We ran LDA on TiMoTe₄ (space group P6̄m2) and found that its cell volume is 146.7 Å³, its number of atoms in the cell is 6 and its volume per atom is 24.44 Å³.
When BaAuGaSe3 (space group P4/mcc) is calculated with r2SCAN, the cell volume V is 1317 Å³ and the number of atoms in the cell is 48.
When Ga₂Al₃N₃P₂ (space group R3m) is calculated with PBEsol, the unit cell volume (hexagonal axes) is 424.0 Å³ and the number of formula units Z is 3.
We ran LDA on IrAgO₃ (space group Fd3̄m) and found that its volume of the unit cell is 979.0 Å³, its number of formula units Z is 16 and its volume per atom is 12.24 Å³.
When TiHf₂O₆ (space group C222) is calculated with SevenNet-l3i5 (machine-learned potential), the volume of the conventional unit cell (18 atoms) is 419.9 Å³.
When Sc2GaAlN4 (space group P3m1) is calculated with PET-OMAD-S (machine-learned potential), the cell volume is 99.96 Å³ and the number of formula units Z is 1.
When LiAu₃ZrTe₄ (space group P4̄3m) is calculated with r2SCAN+rVV10, the unit-cell volume is 256.2 Å³ and the number of formula units Z is 1.
When CsRb₃Cd₄O₂Te₄ (space group P1) is calculated with SevenNet-l3i5 (machine-learned potential), the unit-cell volume is 466.2 Å³ and the number of formula units Z is 1.